Calculated properties

* C6MoNbSi4 (Pmm2): r²SCAN mass per unit volume 4.532 g/cm^3, mean nearest-neighbor separation 1.924 Å, unit cell dimension a 3.140 Å, b-axis lattice constant 3.158 Å, c 13.79 Å, average distance from the Nb site to its 4 nearest neighbors 2.074 Å
* Ti-Cu-Ni-Ga compound TiCuNiGa (F-43m): r²SCAN mass per unit volume 7.773 g/cm^3, mean nearest-neighbor separation 2.553 Å, unit cell dimension a 5.896 Å, average distance from the Cu site to its 8 nearest neighbors 2.553 Å
* GeO3Sr (P-1): r²SCAN mass per unit volume 4.26 g/cm^3, formation energy ΔEcp relative to the most competing phases 26 meV per atom, cohesive energy (E_coh) 5.34 eV atom⁻¹ [measured: GeO3Sr (triclinic, P-1): density 4.47 g/cm³ (direct density measurement)]
* melt-quenched amorphous Hf0.54La0.28Mg0.18Ox: r2SCAN+rVV10 (remark: a learned potential made the glass) mass density ρm 7.682 g/cm^3, Young's modulus (Y) 114.405 GPa, cation coordination number (mean) 6.216, average bond length d_avg 2.224 Å, energy of formation -3.635 eV atom⁻¹
* Ag2GeHgSeTe3 (Cm): r2SCAN+rVV10 mass per unit volume 6.60 g/cm^3, formation energy ΔEcp relative to the most competing phases 27 meV per atom, cohesive energy (E_coh) 2.79 eV atom⁻¹
* melt-quenched amorphous Ag–Ge–Te–Se (12 at.% Ag, 14 at.% Ge, 55 at.% Te and 19 at.% Se): r2SCAN+rVV10 (remark: a learned potential made the glass) mass density ρm 5.795 g/cm^3, Young's modulus (Y) 24.861 GPa, average CN 3.063, average bond length d_avg 2.717 Å, energy of formation 0.021 eV atom⁻¹
* scandium nickel silicide (Sc6NiSi2) (P-62m): r²SCAN mass per unit volume 3.58 g/cm^3
* Ca3CrNi4O32S8 (P-1): r2SCAN+U mass per unit volume 3.40 g/cm^3, formation energy ΔEcp relative to the most competing phases 37 meV per atom
* strontium cobalt palladium oxide (SrCo3Pd4O12) (Im-3): r2SCAN+U mass per unit volume 6.85 g/cm^3
* magnesium hafnium carbide (MgHf3C) (Pm-3m): r²SCAN mass per unit volume 10.27 g/cm^3, mean nearest-neighbor separation 2.448 Å, unit cell dimension a 4.521 Å, average distance from the Hf site to its 2 nearest neighbors 2.261 Å
* Ba-In-Al compound BaIn2Al2 (I4/mmm): r2SCAN+rVV10 mass per unit volume 5.30 g/cm^3, formation energy ΔEcp relative to the most competing phases 30 meV per atom, cohesive energy (E_coh) 3.37 eV atom⁻¹, electronic DOS g(EF) 0.25 per eV per atom
* melt-quenched amorphous Ge–As–Se–S (18 at.% Ge, 32 at.% As, 31 at.% Se and 19 at.% S): r2SCAN+rVV10 (remark: a learned potential made the glass) mass density ρm 4.042 g/cm^3, Young's modulus (Y) 20.192 GPa, average CN 2.673, average bond length d_avg 2.380 Å, energy of formation -0.108 eV atom⁻¹